Calculations on HgZrS$_2$ (space group P2/m) with r2SCAN+rVV10 yield a calculated band gap of 0.0 eV. With r2SCAN+rVV10, we obtain for Rb2Pb2Te3 (space group I213) a net moment of 0.0 μB/atom.